isotropic Eliashberg theory in r2SCAN predicts that Zr3Zn in P4/nmm (spin-orbit: if heavy) has a superconducting temperature by isotropic Eliashberg theory of 4.5 K.